DFT results

Formula  Symmetry  Case  Method  Remark  Result
Ni-Pd-Sn compound NiPdSn4  P4/mmm  -  r2SCAN meta-GGA  -  magnitude of e²qQ/h at the Pd site 11.3 MHz; Pd NQR frequency ν_NQR (highest line) 3.38 MHz; tin electric field gradient (Vzz) -1.51 ×10²¹ V/m²; asymmetry parameter η of the Sn EFG tensor 0.93
ordered Mg0.5Zn0.5La2Ag  R-3m  same cell size and shape as MgSc4Ag2Zn  PET-OMat-S (machine-learned potential)  -  second-order elastic constant C11 211.4 GPa; second-order elastic constant C12 144.8 GPa; second-order elastic constant C13 106.3 GPa; second-order elastic constant C33 238.7 GPa; second-order elastic constant C44 5.92 GPa
Y2WO6 (yttrium tungsten oxide)  P212121  -  r2SCAN meta-GGA  -  maximum TSM electromechanical coupling k² 1.7 %; maximum e31,f of a clamped film 0.69 C/m²; highest piezoelectric harvester figure of merit 3.0 GPa
SrPd8P2 (strontium palladium phosphide)  C2/m  -  r2SCAN meta-GGA  metallic, and in good metals electrons carry most of the heat  bulk-to-shear modulus ratio 2.98; longitudinal sound velocity 4.67 km s⁻¹; transverse wave speed cT 2.25 km s⁻¹; Debye-averaged speed of sound 2.53 km s⁻¹; ΘD 297 K; κL,min 0.79 W/(m K)